Calculated properties

Crystal	Space group	System	Method	Remark	Result
ZnIrSbO6	P42nm, no. 102	-	DFT (r2SCAN)	-	T_N 33 K; mean-field estimate of the ordering temperature 61 K; θ_CW -138 K; magnon band width 20 meV; spin-wave velocity v_sw (maximum) 8.5 km/s; min. magnon speed 4.3 km/s
W2Ru5Ni	Amm2, no. 38	-	DFT (r2SCAN)	doubtful: the average over energy may be far from the value at the Fermi level itself, and can even change the other way	average DOS within approximately ±0.2 eV of the Fermi level 0.631 states/eV per atom
La2Zr2O7	Fd-3m, no. 227	-	a fit to the RPA's screening (on r2SCAN's bands)	-	inverse range of the dielectric screening 1.41 Å⁻¹
VB4O7	Cmcm, no. 63	-	r2SCAN+U	-	effective mass of electrons 12.00 mₑ
vertical Bi2Se3/In2Se3-oct heterostructure of monolayers	-	-	r2SCAN+rVV10	-	E_b 13.6 meV/Å^2; separation between the two sheets 3.34 Å
Cs4Ac3BiS8	R-3m	-	r2SCAN shifted to the HSE06 gap+SOC	-	refractive index extrapolated to infinite wavelength 2.24; ε_∞ 5.02; refractive index n (λ = 589 nm) 2.40; birefringence in the long-wavelength limit 0.103; birefringence at 589 nm 0.145; V_d 8.4
YPdZnGe2	I-4m2	Sb substituting for Ge, 1 in 10	DFT (PBEsol)	-	average DOS within approximately ±0.4 eV of the Fermi level 0.240 states/eV per atom
Sr3CaO4	Cmmm	interstitial H	hybrid DFT (HSE06)	-	trap level E_t − E_v (+/-) 3.45 eV; trap depth E_c − E_t (+/-) 1.36 eV
K4Cu3Br10	I4/mmm, no. 139	-	r2SCAN+rVV10	has imaginary modes; without LO-TO splitting	maximum zone-center phonon frequency (no LO-TO splitting) 188 cm⁻¹
Ta4CoAs	P4/mcc	-	DFT (r2SCAN)	-	ρλ figure of merit along the worst transport axis 38.1 ×10⁻¹⁶ Ω m²
ZrGe2O6	P-31m	-	DFT (r2SCAN)	doubtful	effective mass of electrons 0.89 mₑ
vertical BiOCl/In2Se3-tet heterostructure of monolayers	-	-	HSE06 with r2SCAN's spin-orbit shift	-	calculated band gap of In2Se3-tet 1.50 eV; calculated band gap of BiOCl 3.51 eV
ZnAs4	P21/c, no. 14	-	DFT (r2SCAN)	-	minimum As–As interatomic distance 2.42 Å; Zn–As nearest-neighbor distance 2.64 Å
K2Ca6Si4O15	P2/c, no. 13	vacant oxygen site, at (x, y, z) = (0.29, 0.49, 0.99), Wyckoff 4g	r2SCAN with HSE06 band edges	further charges may be stable	zero-phonon transition energy for hole capture by the q = 0 defect 3.41 eV; structural relaxation energy after a defect of charge 0 captures a hole 1.34 eV; mean phonon energy ħω for hole capture at q = 0 69 meV; lower limit of the Huang-Rhys parameter for hole capture at q = 0 19.4; classical nonradiative hole-trapping barrier (defect charge 0 before capture) 0.80 eV; emission peak energy for radiative hole capture in charge state 0 2.07 eV
Sc2TeSe2	Immm, no. 71	nitrogen at the tellurium position, at the allowed chemical potentials that minimize its formation energy	r2SCAN+rVV10 with HSE06 band edges	-	ΔH_f (E_F = E_VBM + E_g/2) 2.35 eV
LiPO2F2	C2/c, no. 15	-	r2SCAN shifted to the HSE06 gap	-	direct absorption edge (α = 1 μm⁻¹) 8.40 eV; calculated absorption onset relative to the band gap 0.55 eV; direct absorption edge (α = 10 μm⁻¹) 9.70 eV; absorption coefficient at 589 nm from direct transitions 0.00 per μm; ideal solar cell efficiency for a 0.5 μm thick absorber with direct absorption only 0.0 %
LaCrS3 (001)	Pnma, no. 62	thickness t = 6.5 Å	HISS	-	surface EA 3.3 eV
BSi2As	I-42d	+0.75% biaxial strain in the (001) plane	hybrid DFT (HSE06)	-	perpendicular strain ε_⊥ along the (001) normal -0.479 %
Sc2ZnGeN4	I-4	-	hybrid DFT (HSE06)	-	calculated smallest direct gap 4.181 eV
SrCuAs	P63/mmc, no. 194	copper on the strontium site	hybrid DFT (HSE06)	-	trap level E_t − E_v (0/-) 0.00 eV; trap depth E_c − E_t (0/-) 0.54 eV
monoclinic ZrO2	-	calcium-silicon pair (Ca_{Zr}–Si_{Zr})	hybrid DFT (HSE06)	-	μ_spin(q = -2) 0 μB
C10H21ClCuN3Si	P-1, no. 2	-	r2SCAN+rVV10	-	⟨V_Bader⟩(N) 12.3 Å³; ⟨V_Bader⟩(H) 6.5 Å³; ⟨V_Bader⟩(Cu) 18.9 Å³; ⟨V_Bader⟩(Si) 4.2 Å³; ⟨V_Bader⟩(C) 9.3 Å³; ⟨V_Bader⟩(Cl) 31.7 Å³
AsSe2	C2/m, no. 12	electron transport	HSE06+SOC	-	Seebeck coefficient (1e+18 cm⁻³ doping, 900 K) -550 μV/K; Seebeck coefficient (1e+19 cm⁻³ doping, 900 K) -376 μV/K; Seebeck coefficient (1e+20 cm⁻³ doping, 900 K) -199 μV/K; Seebeck coefficient (1e+21 cm⁻³ doping, 900 K) -90 μV/K
R-3m LiCoO2(10-14) on F-43m HfPdSn(100)	-	-	r2SCAN+rVV10	-	ideal work of separation (W_sep) 1.91 J/m2; shortest distance across the interface 2.02 Å; interface dipole -0.29 eV